According to DFT-PBEsol, VGe2Sb (space group R3m, #160) has a conventional cell volume (hexagonal axes, 12 atoms) of 229.9 Å³ and a volume per atom of 19.16 Å³.
At the rev-vdW-DF2 level, Pb2SeS (space group P4mm, #99) shows a conventional cell volume of 111.9 Å³, a number of formula units Z of 1 and a volume per atom of 27.97 Å³.
According to MACE-MPA-0 (machine-learned potential), Fe4GdBaO7 (space group I-4, #82) has a conventional cell volume (Z = 2) of 381.2 Å³.
At the r2SCANh level, Cu16Cd7GeSi8Se24S8 (space group Cm) shows a conventional cell volume of 2752 Å³, a number of formula units Z of 2 and a volume per atom of 21.50 Å³.
According to DFT-r2SCAN, Li2Ba4Hf5Ta6O23 (space group P-3m1) has a conventional cell volume (Z = 1) of 526.0 Å³ and a volume per atom of 13.15 Å³.
According to DFT-r2SCAN, Ni4CuSr6O15 (space group C2, #5) has a conventional cell volume (52 atoms) of 646.9 Å³.
At the r2SCAN+rVV10 level, CuTa2Se4 (space group F-43m) shows a conventional cell volume of 1170 Å³, a number of formula units Z of 8 and a volume per atom of 20.89 Å³.
According to DFT-r2SCAN, PdBaP2O7 (space group Pnma, #62) has a conventional cell volume of 642.4 Å³, a number of atoms in the cell of 44 and a volume per atom of 14.60 Å³.
At the PET-OMat-S (machine-learned potential) level, GaAlSc4N6 (space group Cmmm, #65) shows a conventional cell volume of 261.0 Å³ and a number of atoms in the cell of 24.
According to DFT-PBEsol, NbNi4 (space group I4/m) has a conventional cell volume of 116.3 Å³, a number of atoms in the cell of 10 and a volume per atom of 11.63 Å³.
According to MEAM (force field), V5Ti (space group Cmmm, #65) has a conventional cell volume (12 atoms) of 173.1 Å³.
At the DFT-r2SCAN level, SnGe7 (space group Pmm2, #25) shows a conventional cell volume of 194.2 Å³, a number of formula units Z of 1 and a volume per atom of 24.28 Å³.